{"compound": "scheelite europium orthovanadate", "method": "r²SCAN", "number of 5d electrons per europium atom in filled states": 1.1, "centre of gravity of the occupied Eu 5d states with respect to the top of the valence band [eV]": -3.11, "number of 4f electrons per europium atom in filled states": 6.2, "centre of gravity of the occupied Eu 4f states with respect to the top of the valence band [eV]": -0.97, "number of 3d electrons per vanadium atom in filled states": 2.9, "centre of gravity of the occupied V 3d states with respect to the top of the valence band [eV]": -3.37}